| crystal | space group | method | result |
|---|---|---|---|
| Rb2NaAmF6 | I4/m | DFT-r2SCAN | electron density of states mass 27 m_e; effective density of conduction states at 300 K 3.5e+21 per cm³; distance to the next conduction band of its spin 2.11 eV; distance to the conduction bottom of the other spin 2.30 eV; hole density of states mass 25 m_e; effective density of valence states at 300 K 3.1e+21 per cm³ |
| BaFe$_2$Nb$_2$(PO$_4$)$_6$ | R3, rhombohedral | r2SCAN+U | electron density of states mass 15 m_e; effective density of conduction states at 300 K 1.5e+21 per cm³; distance to the next conduction band of its spin 0.01 eV; distance to the conduction bottom of the other spin 0.00 eV; hole mass 14 m_e; hole density of states mass 8.8 m_e |
| CsTbSe$_4$ | P4/nbm, tetragonal | r2SCAN+rVV10 | electron density of states mass 1.9 m_e; effective density of conduction states at 300 K 6.4e+19 per cm³; distance to the next conduction band 0.34 eV; hole mass 0.46 m_e; hole density of states mass 1.1 m_e; effective density of valence states at 300 K 3e+19 per cm³ |
| C$_{10}$H$_{11}$NO$_2$S | P$\bar{1}$, triclinic | r2SCAN+rVV10 | electron density of states mass 13 m_e; effective density of conduction states at 300 K 1.2e+21 per cm³; distance to the next conduction band 0.05 eV; hole mass 19 m_e; hole density of states mass 17 m_e; effective density of valence states at 300 K 1.7e+21 per cm³ |
| CuHgF$_3$ | P$\bar{1}$, triclinic | DFT-r2SCAN | electron density of states mass 8.5 m_e; effective density of conduction states at 300 K 6.2e+20 per cm³; distance to the next conduction band of its spin 0.04 eV; hole mass 18 m_e; hole density of states mass 13 m_e; effective density of valence states at 300 K 1.1e+21 per cm³ |
| RaPdO$_2$ | Cmcm, orthorhombic | DFT-r2SCAN | electron density of states mass 4.7 m_e; effective density of conduction states at 300 K 2.5e+20 per cm³; distance to the next conduction band 0.27 eV; hole mass 1.0 m_e; hole density of states mass 3.3 m_e; effective density of valence states at 300 K 1.5e+20 per cm³ |
| CuScSe$_2$ | P2$_1$/c, monoclinic | DFT-r2SCAN | electron density of states mass 1.8 m_e; effective density of conduction states at 300 K 5.9e+19 per cm³; distance to the next conduction band 0.00 eV; hole mass 0.60 m_e; hole density of states mass 0.93 m_e; effective density of valence states at 300 K 2.3e+19 per cm³ |
| SrZrO$_3$ | Pnma, orthorhombic | DFT-r2SCAN | electron density of states mass 0.88 m_e; effective density of conduction states at 300 K 2.1e+19 per cm³; distance to the next conduction band 0.03 eV; hole mass 4.2 m_e; hole density of states mass 13 m_e; effective density of valence states at 300 K 1.2e+21 per cm³ |
| CsTi$_2$Br$_7$ | P2$_1$/m, monoclinic | r2SCAN+U+rVV10 | electron density of states mass 11 m_e; effective density of conduction states at 300 K 8.7e+20 per cm³; distance to the next conduction band of its spin 0.09 eV; hole density of states mass 22 m_e; effective density of valence states at 300 K 2.5e+21 per cm³; distance to the next valence band of its spin 0.00 eV |
| chalcopyrite CuBSe$_2$ | I$\bar{4}$2d, tetragonal | DFT-r2SCAN | electron density of states mass 0.46 m_e; effective density of conduction states at 300 K 7.8e+18 per cm³; distance to the next conduction band 0.57 eV; hole mass 0.57 m_e; hole density of states mass 0.56 m_e; effective density of valence states at 300 K 1.1e+19 per cm³ |
| KCoRhF$_6$ | P312, trigonal | r2SCAN+U | electron density of states mass 14 m_e; effective density of conduction states at 300 K 1.3e+21 per cm³; distance to the next conduction band of its spin 0.00 eV; distance to the conduction bottom of the other spin 0.02 eV; hole mass 40 m_e; hole density of states mass 28 m_e |
| C$_{16}$H$_{20}$BrN | P2$_1$, monoclinic | r2SCAN+rVV10 | electron density of states mass 6.6 m_e; effective density of conduction states at 300 K 4.2e+20 per cm³; distance to the next conduction band 0.00 eV; hole mass 17 m_e; hole density of states mass 13 m_e; effective density of valence states at 300 K 1.2e+21 per cm³ |
| K$_2$PbUSe$_4$ | P2/m, monoclinic | r2SCAN+rVV10 | electron density of states mass 4.3 m_e; effective density of conduction states at 300 K 2.3e+20 per cm³; distance to the next conduction band of its spin 0.13 eV; hole mass 2.1 m_e; hole density of states mass 4.7 m_e; effective density of valence states at 300 K 2.6e+20 per cm³ |
| K$_3$YPu$_2$Te$_6$ | C2/m, monoclinic | r2SCAN+rVV10 | electron density of states mass 13 m_e; effective density of conduction states at 300 K 1.1e+21 per cm³; distance to the next conduction band of its spin 0.00 eV; hole density of states mass 10 m_e; effective density of valence states at 300 K 8.3e+20 per cm³; distance to the next valence band of its spin 0.00 eV |
| NaBiH$_2$F$_8$ | P$\bar{1}$, triclinic | r2SCAN+rVV10 | electron density of states mass 1.5 m_e; effective density of conduction states at 300 K 4.5e+19 per cm³; hole mass 10 m_e; hole density of states mass 17 m_e; effective density of valence states at 300 K 1.7e+21 per cm³; distance to the next valence band 0.00 eV |
| Ba$_3$Lu$_2$WO$_9$ | P$\bar{3}$m1, trigonal | DFT-r2SCAN | electron density of states mass 2.0 m_e; effective density of conduction states at 300 K 7.1e+19 per cm³; distance to the next conduction band 0.09 eV; hole mass 1.6 m_e; hole density of states mass 2.6 m_e; effective density of valence states at 300 K 1.1e+20 per cm³ |